First-principles data

r2SCAN gives FSY (P6̄m2, hexagonal) a volume of the conventional unit cell of 50.59 Å³ and a number of atoms in the cell of 3.

PBEsol predicts that indium gallium aluminum oxide (InGa₂AlO₆) (Cm, monoclinic) has a volume of the conventional unit cell of 223.9 Å³ and a number of formula units Z of 2.